Simulation summary

[r2SCAN] ScRh6Sn4 (space group P-6m2): imaginary part of the interband dielectric function at 3 eV = 12, imaginary part of the interband dielectric function at 5 eV = 8.1
[r2SCAN] Ba3Al4O9 (space group P-1, #2), evaluated at temperature T = 600 K: lattice thermal conductivity = 1.6 W m⁻¹ K⁻¹, phonon thermal conductivity of the isotopically pure crystal = 1.6 W m⁻¹ K⁻¹, lattice thermal conductivity at a crystallite size of 100 nm = 1.4 W m⁻¹ K⁻¹, lattice thermal diffusivity = 0.68 mm²/s, isochoric volumetric heat capacity = 2.37 MJ/(m³ K), heat-capacity-weighted anharmonic phonon linewidth as a percentage of frequency = 4.2
[r2SCAN+rVV10] B2F4 (space group P2_1/c, #14): ΔHf = -2.54 eV/atom
[HSE06] Y2Ir2Si (space group C2/c, #15): calculated VBM–CBM gap = 0.00 eV
[r2SCAN] BaPt2S4 (space group P2_1/m, #11), evaluated at temperature T = 600 K: lattice thermal conductivity = 1.5 W m⁻¹ K⁻¹, phonon thermal conductivity of the isotopically pure crystal = 1.5 W m⁻¹ K⁻¹, lattice thermal conductivity at a crystallite size of 100 nm = 1.2 W m⁻¹ K⁻¹, lattice thermal diffusivity = 0.82 mm²/s, isochoric volumetric heat capacity = 1.78 MJ/(m³ K), heat-capacity-weighted anharmonic phonon linewidth as a percentage of frequency = 3.8
[r2SCAN] TiFePtZn (space group F-43m, #216): mean combined spin moment of each Fe atom and the polarization it induces = 1.88 μ_B
[r2SCAN] BaHfAsPO8 (space group Cm, #8), +1.6% (100) biaxial strain: calculated VBM–CBM gap = 5.12 eV
[r2SCAN] Hf2Ni3AuAl2 (space group P3m1): DOS(EF) (with SOC) = 0.23 per eV per atom
[HSE06] SrCr(PO4)2 (space group C2/m, #12): calculated VBM–CBM gap = 1.88 eV
[r2SCAN] perovskite YGaO3: electron mass parallel to the a-axis = 0.42 m_e, effective mass of electrons along the crystallographic c axis = 0.50 m_e, electron effective mass along [010] = 0.53 m_e
[r2SCAN] Sc5Co4Ru (space group P4/mmm, #123): PDOS(EF) of scandium 3d orbitals per eV per atom of Sc = 0.25, PDOS(EF) of cobalt 3d orbitals per eV per atom of Co = 0.17, PDOS(EF) of ruthenium 4d orbitals per eV per atom of Ru = 0.22
[r2SCAN+U] NiFeV4O12 (space group C2): Vzz(Ni) = 2.12 ×10²¹ V/m², Ni quadrupolar asymmetry parameter ηQ = 0.08, magnitude of the Ni quadrupole coupling constant = 8.29 MHz, position of the highest-frequency peak in the nickel NQR spectrum = 4.15 MHz, Vzz(Fe) = 18.8 ×10²¹ V/m², Fe quadrupolar asymmetry parameter ηQ = 0.34
[HSE06 + SOC] tetragonal CsAuI3 perovskite, CB electrons: maximum power factor per unit relaxation time (PF/τ) at room temperature = 18 ×10¹⁰ W/(m K² s), maximum power factor per unit relaxation time (PF/τ) at 600 K = 33 ×10¹⁰ W/(m K² s), maximum power factor per unit relaxation time (PF/τ) at 900 K = 45 ×10¹⁰ W/(m K² s)
[r2SCAN] CoPt5Sb (space group P4/mmm, #123): incompressibility = 203 GPa
[r2SCAN] PdWP2 (space group P6_3/mmc, #194), C dopant on a P site, on 1 of 16 sublattice sites: lattice parameter a = 3.389 angstrom, c lattice constant = 11.94 angstrom, average distance from the dopant site to its 6 nearest neighbors = 2.359 angstrom, atomic volume change ΔΩ/Ω0 = -1.793 %
[r2SCAN] RuGe (space group Pm-3m, #221): average Bader charge of Ru = -0.38 e, average Bader charge of Ge = 0.38 e
[r2SCAN] α-FeSi2 deposited on Si(111), with In segregation: interfacial energy = 1.44 J m-2
[r2SCAN+U+rVV10] CsKVCl6 (space group Cm, #8): electron band mass = 3.60 m_e
[r2SCAN + SOC] Na2HgO2 (space group I4/mmm, #139), CB electrons: maximum power factor per unit relaxation time (PF/τ) at room temperature = 20 ×10¹⁰ W/(m K² s), maximum power factor per unit relaxation time (PF/τ) at 600 K = 40 ×10¹⁰ W/(m K² s), maximum power factor per unit relaxation time (PF/τ) at 900 K = 58 ×10¹⁰ W/(m K² s)
[r2SCAN+U + SOC] BaNiO2 (space group Cmcm), electrons: maximum power factor per unit relaxation time (PF/τ) at room temperature = 30 ×10¹⁰ W/(m K² s), maximum power factor per unit relaxation time (PF/τ) at 600 K = 48 ×10¹⁰ W/(m K² s), maximum power factor per unit relaxation time (PF/τ) at 900 K = 54 ×10¹⁰ W/(m K² s)
[r2SCAN] NiAgZn2 (space group P4/mmm): PDOS(EF) of nickel 3d orbitals per eV per atom of Ni = 0.48, PDOS(EF) of silver 4d orbitals per eV per atom of Ag = 0.040, PDOS(EF) of zinc 3d orbitals per eV per atom of Zn = 0.007
[r2SCAN] Nb7O12F9 (space group R-3, #148): cell volume per atom = 15.4 Å3/atom
[r2SCAN+rVV10] USn2F8 (space group C2/m): electron band mass = 32.00 m_e
[r2SCAN] TiNiAl2 (space group P4/mmm, #123): PDOS(EF) of titanium 3d orbitals per eV per atom of Ti = 0.95, PDOS(EF) of nickel 3d orbitals per eV per atom of Ni = 0.34, PDOS(EF) of aluminum 3p orbitals per eV per atom of Al = 0.17
[r2SCAN+D3(BJ)] TaW3S5Se3 (space group P3m1), Sb substituting for W (site 1 of 3), 1 in 9: substitution energy E_sub = 4.65 eV
[r2SCAN+rVV10] C15H23AlSi (space group P-1, #2): electron density-of-states effective mass = 4.6 m_e, effective density of states at the conduction band edge at room temperature = 2.5e+20 cm^-3, spacing of the two lowest CBs = 0.23 eV, hole effective mass = 4.3 m_e, mdh* = 5.1 m_e, VB effective density of states at room temperature = 2.9e+20 cm^-3
[r2SCAN] Hf3FeSi3 (space group C2/m, #12): DOS(EF) = 0.41 per eV per atom
[r2SCAN] CrMnCoSi (space group F-43m, #216): imaginary part of the interband dielectric function at 3 eV = 19, imaginary part of the interband dielectric function at 5 eV = 9.5
[r2SCAN] wurtzite GaN (space group P63mc), F on N's site next to P on N's site: metastable (+/2+) CTL above the VBM = 1.93 eV, metastable (0/+) CTL above the VBM = 1.46 eV
[PBEsol] CeAgSi2(001) slab (space group Cmcm, #63), 8.3 Å slab: density of states within about 0.2 eV of the Fermi energy = 1.941 states/eV per atom, spin polarization around the Fermi energy = 60.32 %, largest local magnetic moment (spin contribution) = 0.733 μ_B
[r2SCAN] AlTiVO6 (space group P4_2nm, #102): magnitude of the Ti quadrupole coupling constant = 7.97 MHz, position of the highest-frequency peak in the titanium NQR spectrum = 1.70 MHz, Vzz(V) = 3.43 ×10²¹ V/m², V quadrupolar asymmetry parameter ηQ = 0.29, magnitude of the V quadrupole coupling constant = 4.31 MHz, position of the highest-frequency peak in the vanadium NQR spectrum = 0.915 MHz
[HSE06] NiInGaF6 (space group P312, #149): calculated VBM–CBM gap = 4.34 eV